## Y4Sb3 in I-43d, no. 220
r2SCAN+rVV10 results
rigidity modulus: 36.5 GPa
E: 93.4 GPa
negative ratio of transverse to axial strain: 0.28
ρ_calc: 6.17 g/cm³
bulk modulus under hydrostatic loading: 69.8 GPa
universal anisotropy: 0.31

## ErCu4Au in F-43m
r2SCAN results
rigidity modulus: 46.4 GPa
E: 125 GPa
negative ratio of transverse to axial strain: 0.35
ρ_calc: 11.9 g/cm³
bulk modulus under hydrostatic loading: 136 GPa
universal anisotropy: 0.01

## Sn2CuPd5 in Pbam, no. 55
r2SCAN results
rigidity modulus: 47.6 GPa
E: 130 GPa
negative ratio of transverse to axial strain: 0.36
ρ_calc: 11 g/cm³
bulk modulus under hydrostatic loading: 160 GPa
universal anisotropy: 0.49

## CuLuO3 in P6_122, no. 178
r2SCAN+U results
rigidity modulus: 68 GPa

## strontium pyroniobate in Fd-3m, no. 227
r2SCAN results
rigidity modulus: 98 GPa
E: 243 GPa

## Zr4Ru5Al in P4/mmm
r2SCAN results
rigidity modulus: 92.5 GPa
E: 240 GPa
negative ratio of transverse to axial strain: 0.30
ρ_calc: 9.00 g/cm³
bulk modulus under hydrostatic loading: 195 GPa
universal anisotropy: 0.43

## MoNb7 in I4/mmm, no. 139
r2SCAN results
rigidity modulus: 18.4 GPa
E: 53.4 GPa
negative ratio of transverse to axial strain: 0.45
ρ_calc: 8.77 g/cm³
bulk modulus under hydrostatic loading: 184 GPa
universal anisotropy: 10

## 12R-FeLiRb2F6
r2SCAN+U results
rigidity modulus: 25.1 GPa
E: 63.6 GPa
negative ratio of transverse to axial strain: 0.27
ρ_calc: 4.05 g/cm³
bulk modulus under hydrostatic loading: 45.7 GPa
universal anisotropy: 0.25

## IrNi2Mg in Cmmm, no. 65
r2SCAN results
rigidity modulus: 87.7 GPa
E: 229 GPa
negative ratio of transverse to axial strain: 0.31
ρ_calc: 11 g/cm³
bulk modulus under hydrostatic loading: 196 GPa
universal anisotropy: 1.9

## Zn6NbSc2 in P6/mmm, no. 191
r2SCAN results
rigidity modulus: 71.1 GPa
E: 174 GPa
negative ratio of transverse to axial strain: 0.22
ρ_calc: 6.51 g/cm³
bulk modulus under hydrostatic loading: 104 GPa
universal anisotropy: 0.15

## Al9Zn2Y3 in Immm, no. 71
r2SCAN results
rigidity modulus: 51.7 GPa
E: 128 GPa
negative ratio of transverse to axial strain: 0.24
ρ_calc: 4.03 g/cm³
bulk modulus under hydrostatic loading: 82.2 GPa
universal anisotropy: 0.23

## PdKF3 in Pm-3m, no. 221
r2SCAN results
rigidity modulus: 26.4 GPa
E: 71.0 GPa
negative ratio of transverse to axial strain: 0.34
ρ_calc: 4.34 g/cm³
bulk modulus under hydrostatic loading: 75.6 GPa
universal anisotropy: 3.6
lab value: PdKF3 (orthorhombic, GdFeO3 type, Pnma): density 4.4 g/cm³ (calculated from X-ray cell)

## Rb2In2TeS3 in C2/c
r2SCAN+rVV10 results
rigidity modulus: 9 GPa
E: 24 GPa

## Sc2NiGa2 in Amm2
r2SCAN results
rigidity modulus: 49.4 GPa
E: 126 GPa
negative ratio of transverse to axial strain: 0.28
ρ_calc: 5.61 g/cm³
bulk modulus under hydrostatic loading: 90.0 GPa
universal anisotropy: 0.60

## ZrAg2BaS4 in I222, no. 23
r2SCAN+rVV10 results
rigidity modulus: 13.7 GPa
E: 37.0 GPa
negative ratio of transverse to axial strain: 0.35
ρ_calc: 4.81 g/cm³
bulk modulus under hydrostatic loading: 41.3 GPa
universal anisotropy: 0.71

## HgCu2GeSe2S2 in Fmm2, no. 42
r2SCAN results
rigidity modulus: 26.0 GPa
E: 69.3 GPa
negative ratio of transverse to axial strain: 0.33
ρ_calc: 6.00 g/cm³
bulk modulus under hydrostatic loading: 68.7 GPa
universal anisotropy: 0.89

## Sc3PSe2 in Immm, no. 71
r2SCAN results
rigidity modulus: 57.6 GPa
E: 142 GPa
negative ratio of transverse to axial strain: 0.24
ρ_calc: 4.51 g/cm³
bulk modulus under hydrostatic loading: 89.2 GPa
universal anisotropy: 0.50

## ZrSc2N3 in I4/mmm, no. 139
r2SCAN results
rigidity modulus: 177 GPa
E: 423 GPa

## Cu2Rh3Sb in P-3m1, no. 164
r2SCAN results
rigidity modulus: 61.1 GPa
E: 166 GPa
negative ratio of transverse to axial strain: 0.36
ρ_calc: 11 g/cm³
bulk modulus under hydrostatic loading: 201 GPa
universal anisotropy: 3.2

## Zn3Ba in Cmcm, no. 63
r2SCAN results
rigidity modulus: 19.9 GPa
E: 51.6 GPa
negative ratio of transverse to axial strain: 0.30
ρ_calc: 5.81 g/cm³
bulk modulus under hydrostatic loading: 42.7 GPa
universal anisotropy: 1.6

## Y4Ba4K8Se11SI3Br in P2_1/m, no. 11
r2SCAN results
rigidity modulus: 17 GPa
E: 41 GPa

## L12 Pt3Fe
PBEsol results
rigidity modulus: 108 GPa
E: 284 GPa

## Dy2CdS4 in Fd-3m
r2SCAN+rVV10 results
rigidity modulus: 23.5 GPa
E: 63.5 GPa
negative ratio of transverse to axial strain: 0.35
ρ_calc: 5.36 g/cm³
bulk modulus under hydrostatic loading: 71.6 GPa
universal anisotropy: 0.57
lab value: density 5.22 g/cm³ (spinel, experimental)

## ZnAg5Mg in P4/mmm, no. 123
r2SCAN results
rigidity modulus: 20.0 GPa
E: 55.6 GPa
negative ratio of transverse to axial strain: 0.39
ρ_calc: 8.34 g/cm³
bulk modulus under hydrostatic loading: 84.7 GPa
universal anisotropy: 1.1

## Sr3RuO6 in P21/c
r2SCAN results
rigidity modulus: 42 GPa

## CuHf2N in Cmcm, no. 63
r2SCAN results
rigidity modulus: 86.3 GPa
E: 223 GPa
negative ratio of transverse to axial strain: 0.29
ρ_calc: 12.6 g/cm³
bulk modulus under hydrostatic loading: 180 GPa
universal anisotropy: 1.2

## SnCdLi2Se4 in Pna2_1, no. 33
r2SCAN+rVV10 results
rigidity modulus: 13 GPa
E: 35 GPa

## TbRu2CP in Cmcm
r2SCAN results
rigidity modulus: 87.6 GPa
E: 230 GPa
negative ratio of transverse to axial strain: 0.31
ρ_calc: 9.20 g/cm³
bulk modulus under hydrostatic loading: 203 GPa
universal anisotropy: 0.25

## C12H12F12 in P-1
r2SCAN+rVV10 results
rigidity modulus: 5.9 GPa
E: 15.5 GPa
negative ratio of transverse to axial strain: 0.30
ρ_calc: 1.96 g/cm³
bulk modulus under hydrostatic loading: 12.8 GPa
universal anisotropy: 2.2

## Zr2Co2Ga in Immm
r2SCAN results
rigidity modulus: 55 GPa
E: 147 GPa

## In3IrY4 in P4/mmm, no. 123
r2SCAN results
rigidity modulus: 30.0 GPa
E: 79.0 GPa
negative ratio of transverse to axial strain: 0.32
ρ_calc: 7.44 g/cm³
bulk modulus under hydrostatic loading: 71.3 GPa
universal anisotropy: 1.7

## Sr2Rh2Si in C2/c
r2SCAN results
rigidity modulus: 23.5 GPa
E: 62.4 GPa
negative ratio of transverse to axial strain: 0.33
ρ_calc: 6.00 g/cm³
bulk modulus under hydrostatic loading: 57.6 GPa
universal anisotropy: 0.75